Calculated properties

r2SCAN+U predicts that Co2Ac3LiO9 (P-3m1) has a hole effective mass mh* in the (001) plane of 2.9 mₑ and a hole effective mass along the c axis of 5.3 mₑ.
r²SCAN predicts that copper phosphate (P2_1/c) has an effective mass of holes at 6° to the c-axis of 7.3 mₑ, a mh* (∥ b) of 17 mₑ and a mh* (6° from a*) of 21 mₑ.
r²SCAN gives Al2CaGe2O8 (P-3) a hole effective mass mh* in the (001) plane of 7.4 mₑ.
r2SCAN+rVV10 gives FrLiCu2Cl4 (I222) a mh* (∥ b) of 1.8 mₑ, a hole effective mass along the c axis of 1.9 mₑ and an a-axis hole effective mass of 3.2 mₑ.
r2SCAN+rVV10 gives SnBa3Te4 (P4/mmm) a hole effective mass mh* in the (001) plane of 0.16 mₑ and a hole effective mass along the c axis of 46 mₑ.
r2SCAN+rVV10 gives C40H34N4 (P-1) an effective mass of holes at 2° to the b-axis of 0.90 mₑ and an a-axis hole effective mass of 3.8 mₑ.
r2SCAN+rVV10 predicts that C16H12N8S2 (P-1) has a [101] hole mass of 3.8 mₑ and a hole mass mh at 10 degrees from [110] of 9.2 mₑ.
r²SCAN predicts that Rb2Cu(SO4)2·6H2O (P2_1/c) has a mh* (∥ b) of 46 mₑ.
r²SCAN gives phosphorus oxynitride (Cc) a hole effective mass at 24° from the c* axis of 1.2 mₑ, a mh* (∥ b) of 3.6 mₑ and a hole mass mh at 4 degrees from [10−1] of 11 mₑ.
r²SCAN predicts that InB3O6 (C2) has a hole effective mass along the c axis of 2.0 mₑ, a mh* (∥ b) of 4.1 mₑ and a hole effective mass along a* of 4.9 mₑ.
r²SCAN gives ReFrO4 (I4_1/a) a hole effective mass mh* in the (001) plane of 12 mₑ.
r²SCAN gives silver indium tungstate (P2/c) a hole effective mass at 24° from the c* axis of 5.9 mₑ, a hole effective mass at 24° from the a axis of 11 mₑ and a mh* (∥ b) of 15 mₑ.
r²SCAN gives NbY2KO6 (C2/m) a mh* (∥ b) of 1.2 mₑ and a hole effective mass at 4° from the a axis of 2.6 mₑ.
r²SCAN predicts that Na2PdS2O8 (P-1) has a hole effective mass at 16° from the a axis of 5.2 mₑ and an effective mass of holes at 19° to the ac-plane normal of 21 mₑ.
r2SCAN+rVV10 predicts that Ba3As2O (Pbam) has a mh* (∥ b) of 0.36 mₑ, an a-axis hole effective mass of 0.44 mₑ and a hole effective mass along the c axis of 2.2 mₑ.
r2SCAN+U gives Na2CoTeO6 (Cc) a mh* (∥ b) of 14 mₑ and an a-axis hole effective mass of 25 mₑ.
r²SCAN predicts that Mo5Tl4O17 (P-1) has a hole effective mass at 15° from the a axis of 1.6 mₑ, a hole mass mh at 14 degrees from [1−10] of 4.7 mₑ and a hole effective mass at 4° from the c* axis of 17 mₑ.
r2SCAN+U gives Cu2CoAs2O8 (P-1) a hole effective mass at 6° from the a axis of 1.8 mₑ and an effective mass of holes at 19° to the ac-plane normal of 4.9 mₑ.
r2SCAN+U+rVV10 predicts that VAgKBr6 (C2) has a mh* (∥ b) of 1.7 mₑ and an a-axis hole effective mass of 8.5 mₑ.
r²SCAN predicts that Gd(TeO3)F (P21/m) has an a-axis hole effective mass of 0.85 mₑ, an effective mass of holes along c* of 4.2 mₑ and a mh* (∥ b) of 15 mₑ.
r²SCAN predicts that Zr3HgRb2O8 (R3m) has a hole effective mass mh* in the (001) plane of 1.7 mₑ and a hole effective mass along the c axis of 44 mₑ.
r²SCAN predicts that BaNiS2 (Cmcm) has a hole effective mass along the c axis of 1.1 mₑ and an a-axis hole effective mass of 5.9 mₑ.
r2SCAN+rVV10 predicts that Sn2KCsSb2 (P3m1) has a hole effective mass mh* in the (001) plane of 0.83 mₑ and a hole effective mass along the c axis of 0.14 mₑ.
r2SCAN+rVV10 predicts that C10H3Cl6NO (P2_1) has a mh* (∥ b) of 3.2 mₑ and an a-axis hole effective mass of 3.6 mₑ.